We ran r²SCAN+rVV10 on a (0 0 1)-oriented surface of monoclinic C8H6Br2Cl2CuN4 [P21/c] (outermost layer H (out of NH), subsurface C, N (out of NH), H, C, C, Cl, NBr, C, CuH2, C, NBr, Cl, C, C, H, NH, C, C, NH and H) and found that its moment within spheres of topmost atoms (Cu) is 0.56 μB.

When a (01-12)-oriented surface of rhombohedral NiPdF6 [R-3] (outermost layer a half layer of F, subsurface 2 F and NiPd) is calculated with r²SCAN+U, the moment within spheres of topmost atoms (Ni) is 1.71 μB.

We ran r2SCAN meta-GGA on a (1 0 1)-oriented surface of orthorhombic FeN2 (iron dinitride) [Pnnm] (outermost layer N, subsurface Fe) and found that its moment within spheres of topmost atoms (Fe) is 2.80 μB.

When a (10-14)-oriented surface of hexagonal GdNiP [P63/mmc] (outermost layer NiP, subsurface 2 Gd) is calculated with r2SCAN meta-GGA, the moment within spheres of topmost atoms (Gd) is 7.12 μB.

We ran r2SCAN meta-GGA on a (1 0 2)-oriented surface of tetragonal FeCo3 [P4/mmm] (outermost layer FeCo3, subsurface FeCo3) and found that its moment within spheres of topmost atoms (Co) is 1.98 μB and its moment within spheres of topmost atoms (Fe) is 3.07 μB.